Compound; Space group; Case; Method; Remark; Result
Ca₂MnSbO₆; C2/m; +1.2% shear strain between [001] and [010]; PBEsol+DMFT; not the ground state; "largest lasting moment of a d shell in the paramagnet 3.893 μB; largest instantaneous moment of a d shell 3.972 μB"
Mn₅Fe₆Si; Immm; -; PBEsol+DMFT; -; "largest lasting moment of a d shell in the paramagnet 2.645 μB; largest instantaneous moment of a d shell 3.057 μB"
HfTiN; P4/nmm; -; PBEsol+DMFT; -; "largest lasting moment of a d shell in the paramagnet 0.152 μB; largest instantaneous moment of a d shell 1.613 μB; mass enhancement of the quasiparticles 1.179"
MoNi₃; Pmmn; -; PBEsol+DMFT; -; "largest lasting moment of a d shell in the paramagnet 0.148 μB; largest instantaneous moment of a d shell 1.794 μB; mass enhancement of the quasiparticles 1.341"
MnFe₃PtNi; Pmm2; -; PBEsol+DMFT; -; "largest lasting moment of a d shell in the paramagnet 2.044 μB; largest instantaneous moment of a d shell 2.626 μB"
PdSe₂F; C222₁; +3% uniaxial strain along [100], other dimensions held; PBEsol+DMFT; -; "largest lasting moment of a d shell in the paramagnet 0.149 μB; largest instantaneous moment of a d shell 1.007 μB; mass enhancement of the quasiparticles 1.185"
TiSiC2; P-4m2; -2% uniaxial strain along [001]; PBEsol+DMFT; -; "largest lasting moment of a d shell in the paramagnet 0.000 μB; largest instantaneous moment of a d shell 1.461 μB"
NbCl₄ (niobium tetrachloride); C2/m; -; PBEsol+DMFT; -; "largest lasting moment of a d shell in the paramagnet 0.054 μB; largest instantaneous moment of a d shell 1.519 μB"